Computed values

Within DFT-r2SCAN, MgP₂ [Pna2₁, No. 33] (at 600 K) is found to have a 50% thermal conductivity accumulation frequency at 100 nm grain size of 74 cm-1 and a 90% thermal conductivity accumulation frequency at 100 nm grain size of 189 cm-1.

Ag6TaVS8 [P-4m2] (at 300 K) was studied in r2SCAN+rVV10, where its 50% thermal conductivity accumulation frequency at 100 nm grain size equals 23 cm-1 and its 90% thermal conductivity accumulation frequency at 100 nm grain size equals 48 cm-1.